DFT results

Task: estimate the r2SCAN+rVV10 result for C13H21BrMgO [P-1, #2].
Answer: number of electrons in occupied 1s states per H atom 0.7, barycentre of the filled part of the H 1s band referenced to the valence band edge Ev -5.26 eV, number of electrons in occupied 2p states per C atom 3.1, barycentre of the filled part of the C 2p band referenced to the valence band edge Ev -4.55 eV, number of electrons in occupied 2p states per O atom 4.6 and barycentre of the filled part of the O 2p band referenced to the valence band edge Ev -5.12 eV

Q: What does r2SCAN give for Ba2AgZn6Ga [C2/m]?
A: The number of electrons in occupied 5p states per Ba atom is 6.0, the centre of gravity of the occupied Ba 5p states with respect to the Fermi energy is -13.85 eV, the number of electrons in occupied 4d states per Ag atom is 9.9, the centre of gravity of the occupied Ag 4d states with respect to the Fermi energy is -4.95 eV, the number of electrons in occupied 3d states per Zn atom is 10 and the centre of gravity of the occupied Zn 3d states with respect to the Fermi energy is -7.51 eV.

Q: What does r2SCAN give for the La-Co-Sn compound LaCoSn3 [I4mm, #107]?
A: The number of electrons in occupied 5s states per Sn atom is 1.4, the centre of gravity of the occupied Sn 5s states with respect to the Fermi energy is -7.49 eV, the number of electrons in occupied 5p states per Sn atom is 2.6 and the centre of gravity of the occupied Sn 5p states with respect to the Fermi energy is -3.09 eV.

Q: What does r2SCAN+rVV10 give for PbCl3F4 [P-1, #2]?
A: The number of electrons in occupied 6s states per Pb atom is 0.9, the centre of gravity of the occupied Pb 6s states with respect to the Fermi energy is -8.86 eV, the number of electrons in occupied 6p states per Pb atom is 0.7, the centre of gravity of the occupied Pb 6p states with respect to the Fermi energy is -5.72 eV, the number of electrons in occupied 3p states per Cl atom is 4.8 and the centre of gravity of the occupied Cl 3p states with respect to the Fermi energy is -2.34 eV.

Task: estimate the r2SCAN result for the Sc-Co-Pt compound Sc5Co4Pt [P4/mmm, #123].
Answer: number of electrons in occupied 3d states per Sc atom 2.0, centre of gravity of the occupied Sc 3d states with respect to the Fermi energy -1.82 eV, number of electrons in occupied 3d states per Co atom 7.9, centre of gravity of the occupied Co 3d states with respect to the Fermi energy -1.65 eV, number of electrons in occupied 5d states per Pt atom 9.0 and centre of gravity of the occupied Pt 5d states with respect to the Fermi energy -3.88 eV

Task: estimate the r2SCAN result for TlZnSO4Cl [P21/c, #14].
Answer: number of electrons in occupied 3p states per S atom 1.2, barycentre of the filled part of the S 3p band referenced to the valence band edge Ev -6.53 eV, number of electrons in occupied 3p states per Cl atom 5.6, barycentre of the filled part of the Cl 3p band referenced to the valence band edge Ev -1.48 eV, number of electrons in occupied 2p states per O atom 4.9 and barycentre of the filled part of the O 2p band referenced to the valence band edge Ev -3.30 eV

Q: What does r2SCAN+rVV10 give for Li2(NH3)8Te2 [P-1]?
A: The number of electrons in occupied 5p states per Te atom is 4.7 and the barycentre of the filled part of the Te 5p band referenced to the valence band edge Ev is -1.18 eV.

Task: estimate the r2SCAN result for TlCu2MnS4 [I-42m].
Answer: number of electrons in occupied 6s states per Tl atom 1.2, centre of gravity of the occupied Tl 6s states with respect to the Fermi energy -7.02 eV, number of electrons in occupied 6p states per Tl atom 1.5, number of electrons in occupied 3d states per Cu atom 9.6, centre of gravity of the occupied Cu 3d states with respect to the Fermi energy -2.16 eV and number of electrons in occupied 3d states per Mn atom 5.3

Task: estimate the r2SCAN+U result for the calcium chromium hafnium oxide CaCr2HfO6 [R3, #146].
Answer: number of electrons in occupied 3d states per Cr atom 4.1, barycentre of the filled part of the Cr 3d band referenced to the valence band edge Ev -2.19 eV, number of electrons in occupied 5d states per Hf atom 1.7, barycentre of the filled part of the Hf 5d band referenced to the valence band edge Ev -4.11 eV, number of electrons in occupied 2p states per O atom 5.1 and barycentre of the filled part of the O 2p band referenced to the valence band edge Ev -3.19 eV

Task: estimate the r2SCAN result for ZrTiAsP [P-6m2].
Answer: number of electrons in occupied 4d states per Zr atom 3.1, centre of gravity of the occupied Zr 4d states with respect to the Fermi energy -3.06 eV, number of electrons in occupied 3d states per Ti atom 2.9, centre of gravity of the occupied Ti 3d states with respect to the Fermi energy -2.52 eV, number of electrons in occupied 4s states per As atom 1.6 and centre of gravity of the occupied As 4s states with respect to the Fermi energy -11.25 eV

Q: What does r2SCAN give for the sodium gadolinium palladium fluoride NaGdPd2F8 [I422, #97]?
A: The number of electrons in occupied 2p states per F atom is 5.6 and the barycentre of the filled part of the F 2p band referenced to the valence band edge Ev is -4.58 eV.

Task: estimate the r2SCAN+rVV10 result for the calcium cerium chloride Ca2CeCl8 [C2/m, #12].
Answer: number of electrons in occupied 5d states per Ce atom 1.9, number of electrons in occupied 4f states per Ce atom 1.0, barycentre of the filled part of the Ce 4f band referenced to the valence band edge Ev -1.45 eV, number of electrons in occupied 3p states per Cl atom 5.5 and barycentre of the filled part of the Cl 3p band referenced to the valence band edge Ev -1.57 eV

Q: What does r2SCAN give for Ta5VSb2 [P-4m2]?
A: The number of electrons in occupied 5p states per Sb atom is 3.4 and the centre of gravity of the occupied Sb 5p states with respect to the Fermi energy is -4.69 eV.

Task: estimate the r2SCAN+rVV10 result for the lithium neptunium chloride Li3NpCl8 [R-3m, #166].
Answer: number of electrons in occupied 6d states per Np atom 2.4, number of electrons in occupied 5f states per Np atom 3.8, number of electrons in occupied 3p states per Cl atom 5.4 and barycentre of the filled part of the Cl 3p band referenced to the valence band edge Ev -2.09 eV

Task: estimate the r2SCAN+U result for PbCrSbO6 [P-31c].
Answer: number of electrons in occupied 5s states per Sb atom 0.7, barycentre of the filled part of the Sb 5s band referenced to the valence band edge Ev -8.56 eV, number of electrons in occupied 5p states per Sb atom 1.0, barycentre of the filled part of the Sb 5p band referenced to the valence band edge Ev -5.30 eV, number of electrons in occupied 2p states per O atom 5.0 and barycentre of the filled part of the O 2p band referenced to the valence band edge Ev -3.28 eV

Task: estimate the r2SCAN result for the Lu-Ni-Sn compound LuNi5Sn [Pnma, #62].
Answer: number of electrons in occupied 5d states per Lu atom 2.4, centre of gravity of the occupied Lu 5d states with respect to the Fermi energy -3.08 eV, number of electrons in occupied 4f states per Lu atom 14, centre of gravity of the occupied Lu 4f states with respect to the Fermi energy -4.69 eV, number of electrons in occupied 3d states per Ni atom 8.9 and centre of gravity of the occupied Ni 3d states with respect to the Fermi energy -1.99 eV